First-principles data

formula, symmetry, functional, remark, result
tetragonal Te2 Ti1, "I4/mmm, No. 139", r2SCAN+SOC, another spin order may be lower, net moment 1.37 μB per formula unit
monoclinic H2 I2 Ni1, "C2/m, No. 12", r2SCAN+U+rVV10, -, magnetic moment 0.00 μB per formula unit